DFT results

Crystal & Space group & Functional & Result \\
\hline
CoIr & Cm & DFT (r2SCAN) & worst-axis resistivity scaling figure of merit ρ_0 × λ 11.9 ×10⁻¹⁶ Ω m²; spin polarization P of the electric current -7 % \\
Ca2RhGa & R3m & r2SCAN+rVV10 & worst-axis resistivity scaling figure of merit ρ_0 × λ 16.8 ×10⁻¹⁶ Ω m² \\
La3Ru4Si12 & Cmce & DFT (r2SCAN) & worst-axis resistivity scaling figure of merit ρ_0 × λ 59.3 ×10⁻¹⁶ Ω m² \\
SrAg5Al7 & Imm2 & DFT (r2SCAN) & worst-axis resistivity scaling figure of merit ρ_0 × λ 21.5 ×10⁻¹⁶ Ω m² \\
PdPtTe3 & R-3 & r2SCAN+rVV10 & worst-axis resistivity scaling figure of merit ρ_0 × λ 23.1 ×10⁻¹⁶ Ω m² \\
Fe3Rh2Ir6 & P-1 & DFT (r2SCAN) & worst-axis resistivity scaling figure of merit ρ_0 × λ 19.8 ×10⁻¹⁶ Ω m² \\
Y2CuZn & P4/mmm & DFT (r2SCAN) & worst-axis resistivity scaling figure of merit ρ_0 × λ 16.1 ×10⁻¹⁶ Ω m² \\
Ca2Cu2Sn & C2/c & DFT (r2SCAN) & worst-axis resistivity scaling figure of merit ρ_0 × λ 65.3 ×10⁻¹⁶ Ω m² \\
La2Rh3AgGe4 & P-4m2 & DFT (r2SCAN) & worst-axis resistivity scaling figure of merit ρ_0 × λ 29.6 ×10⁻¹⁶ Ω m² \\
RbAu3Ga2 & Pnma & DFT (r2SCAN) & worst-axis resistivity scaling figure of merit ρ_0 × λ 58.2 ×10⁻¹⁶ Ω m² \\
NbVCAs & P-3m1 & DFT (r2SCAN) & worst-axis resistivity scaling figure of merit ρ_0 × λ 13.5 ×10⁻¹⁶ Ω m² \\
Ag6Cu3F14 & P1 & r2SCAN+U & worst-axis resistivity scaling figure of merit ρ_0 × λ 848 ×10⁻¹⁶ Ω m²; spin polarization P of the electric current -100 % \\
TiV2Ga2 & P4/mbm & DFT (r2SCAN) & worst-axis resistivity scaling figure of merit ρ_0 × λ 41.7 ×10⁻¹⁶ Ω m² \\
MgHf2Rh4Sn & R-3m & DFT (r2SCAN) & worst-axis resistivity scaling figure of merit ρ_0 × λ 15.0 ×10⁻¹⁶ Ω m²; spin polarization P of the electric current 18 % \\
TlBa6Te2I3 & C2/m & r2SCAN+rVV10 & worst-axis resistivity scaling figure of merit ρ_0 × λ 227 ×10⁻¹⁶ Ω m² \\
Cu4ScS4 & I-42m & DFT (r2SCAN) & worst-axis resistivity scaling figure of merit ρ_0 × λ 24.8 ×10⁻¹⁶ Ω m² \\